{"formula": "TiRh", "sg": "P4/mmm", "case": "(101) surface, ending in TiRh over TiRh", "xc": "DFT (r2SCAN)", "mean of the two principal surface stresses (tension positive) [N/m]": 2.6}